Simulation summary

When hexagonal CuKTe (space group P6_3/mmc, No. 194) (gap: HSE06, wavelength: 589, thickness: 500) is calculated with r²SCAN with spin-orbit coupling, by independent particles and with the shift to HSE06's gap, where absorption reaches 1 per μm, the optical absorption edge (taken at α = 1 μm⁻¹, SOC included) is 1.70 eV.
We ran r²SCAN with spin-orbit coupling, by independent particles and with the shift to HSE06's gap, where absorption reaches 1 per μm on cubic O24Pb7Ti8Zn (space group Pm-3m, No. 221) (gap: HSE06, wavelength: 589, thickness: 500) (remark: by direct transitions alone, 0.65 eV above the indirect gap) and found that its optical absorption edge (taken at α = 1 μm⁻¹, SOC included) is 2.99 eV.